- Sc4Ti3O12 in P1: HSE06 calculated band gap 4.56 eV
- Cu<sub>4</sub>ZnIn in F-43m: r2SCAN interband ε2 (3 eV) 9.8, interband ε2 (5 eV) 5.5
- NaIn3Cr2Cl9 in C2/m: r2SCAN+U+rVV10 magnetic moment 0.47 μB/atom
- BaCaTe<sub>4</sub> in P4/nbm: HSE06+SOC undoped conductivity over relaxation time (a, 600 K) 0.0063 ×10¹⁸ per Ω m s, undoped conductivity over relaxation time (a, 900 K) 0.16 ×10¹⁸ per Ω m s, undoped conductivity over relaxation time (c, 600 K) 0.00077 ×10¹⁸ per Ω m s, undoped conductivity over relaxation time (c, 900 K) 0.016 ×10¹⁸ per Ω m s
- kyanite (Al<sub>2</sub>SiO<sub>5</sub>): HSE06 calculated least direct gap 7.82 eV, calculated band gap with spin-orbit coupling 7.70 eV [observed: band gap = 9.4 eV (kyanite, 300 K, normal-incidence specular reflectance)]
- In4Se in I4/m, (211) surface: r2SCAN+rVV10 (remark: perhaps lowered by a distortion) surface energy 0.34 J/m2
- ScTaVO<sub>6</sub> in P4<sub>2</sub>nm: r2SCAN+U formation energy -3.16 eV/atom
- Pb<sub>2</sub>VO(SeO<sub>3</sub>)<sub>3</sub> in P2<sub>1</sub>/c: r2SCAN+U calculated least direct gap 2.09 eV, calculated band gap with spin-orbit coupling 2.04 eV
- Ca<sub>2</sub>PtO<sub>4</sub> in Cmmm: HSE06 magnetic moment 0.00 μB/atom
- Zr<sub>2</sub>InN in R3m: MACE-MPA-0 (machine-learned potential) bulk modulus 144 GPa
- interface between Au (001) and Al<sub>2</sub>SiO<sub>5</sub> (101) (andalusite structure): r2SCAN+rVV10 with HSE06 band edges electron barrier 3.53 eV
- Ba<sub>6</sub>Zn<sub>2</sub>P in P2<sub>1</sub>/c: r2SCAN magnetic moment 0.08 μB/atom
- Bi3TiSbO9 in P21: r2SCAN hole mass (along a) 3.5 m_e, hole mass (along b) 3.9 m_e, hole mass (normal to the ab plane) 19 m_e
- triclinic BiNbO<sub>4</sub>: r2SCAN shear modulus 48.6 GPa, Young's modulus 123 GPa, Poisson ratio 0.27, density 7.36 g/cm³, hydrostatic bulk modulus 85.4 GPa, universal anisotropy index 0.89 [observed: BiNbO4 (phase not stated): density = 7.297 g/cm³ (from XRD lattice parameters)]
- Ca2Ni4PtGe3 in P-4m2: r2SCAN plasma frequency 4.58 eV, rms Fermi velocity 4.15 ×10⁵ m/s, resistivity times mean free path 10.1 ×10⁻¹⁶ Ω m², lowest plasma frequency 3.22 eV, highest plasma frequency 5.12 eV, resistivity times mean free path along best axis 8.33 ×10⁻¹⁶ Ω m²
- Na2LiVBr6 in R3: r2SCAN+U+rVV10 electrons per atom (filled shells, V 3d) 3.4, band centre from the valence band top (filled shells, V 3d) -1.63 eV, electrons per atom (filled shells, Br 4p) 5.6, band centre from the valence band top (filled shells, Br 4p) -1.70 eV
- crystalline W<sub>3</sub>VC<sub>4</sub> electrode on amorphous ZrO<sub>2</sub>, with 2 interfacial O atoms per nm²: r2SCAN (remark: a learned potential made the glass) work function of the parted electrode 5.318 eV, unrelaxed work of separation 2.923 J/m²
- AlBAsSb in Pmm2, uniaxially strained by +4.5% along [001]: r2SCAN lattice constant a 3.763 Å, lattice constant b 3.812 Å, lattice constant c 5.920 Å, density 4.585 g/cm³, mean distance to the nearest neighbour 2.311 Å, shortest distance from B to its first shell of neighbours 2.228 Å
- KCu2F8 in I422: r2SCAN formation energy -1.67 eV/atom
- SrMg<sub>4</sub>Al in Pmma: r2SCAN bulk modulus 34 GPa
- Zn3SnTe4 in I-42m: HSE06 volume 32.9 Å³/atom
- Si<sub>4</sub>GeSn<sub>3</sub> in Pmm2, (010) biaxial strain, ε<sub>∥</sub> = +1.6%, ε<sub>⊥</sub> = 0: PBEsol (remark: without LO-TO splitting) highest zone-center phonon 411 cm-1
- Nb<sub>2</sub>CS<sub>2</sub>/ML SnO: r2SCAN+rVV10 unrelaxed work of separation 0.260 J/m², spacing 3.45 Å, work function of the contact 5.82 eV, change of vacuum level on adding the sheet -0.592 eV
- GaVS2 in P-6m2: HSE06 calculated band gap 0.00 eV